With r²SCAN, we obtain for tetragonal cesium palladium fluoride (Cs$_2$PdF$_4$) (I4/mmm) a unit-cell volume (14 atoms) of 281.8 Å³.
Calculations on B2 AlCo (Pm$\bar{3}$m) with PET-OMat-S (machine-learned potential) yield a unit cell volume of 23.18 Å³ and a number of formula units Z of 1.
With r²SCAN, we obtain for triclinic intermetallic Ag$_3$Ga$_2$Sn$_2$ (P$\bar{1}$) a unit-cell volume (7 atoms) of 147.9 Å³.
With GGA-PBE, we obtain for tetragonal hafnium silicide (Hf$_3$Si$_2$) (P4/mbm) a cell volume (Z = 2) of 181.3 Å³.